{"formula": "Hg3O2Cl2", "sg": "P21/c", "xc": "r2SCAN meta-GGA", "E_f [eV atom⁻¹]": -0.6}
{"formula": "CoCu4In3", "sg": "P3m1", "xc": "SCAN+rVV10", "remark": "doubtful: it includes the strain energy of another functional's geometry", "E_f [eV atom⁻¹]": 0.3}